Simulation summary

r²SCAN predicts that monoclinic La6ScIn2 [No. 12] has a ρλ along the worst axis of 52.9 ×10⁻¹⁶ Ω m².
r2SCAN+U predicts that BaLa2NiO5 [Immm] has a convex hull distance ΔE_hull of 0.0 meV per atom and a mass per unit volume of 6.61 g/cm^3.